Q: What does r2SCAN give for monoclinic Sr2PtRuO6 (C2/m, monoclinic) (for T = 300 K)?
A: The lattice thermal conductivity is 5.6 W/(m K), the isotopically pure lattice thermal conductivity is 5.7 W/(m K), the lattice thermal conductivity in 100 nm grains is 3.7 W/(m K), the lattice thermal diffusivity is 2.3 mm²/s, the isochoric heat capacity is 2.46 MJ/(m³ K) and the heat capacity weighted anharmonic linewidth percent of frequency is 2.2.

Task: estimate the r2SCAN result for double perovskite Ca2InNbO6 (for T = 300 K).
Answer: lattice thermal conductivity 4.6 W/(m K), isotopically pure lattice thermal conductivity 4.6 W/(m K), lattice thermal conductivity in 100 nm grains 3.3 W/(m K), lattice thermal diffusivity 1.7 mm²/s, isochoric heat capacity 2.64 MJ/(m³ K) and heat capacity weighted anharmonic linewidth percent of frequency 2.6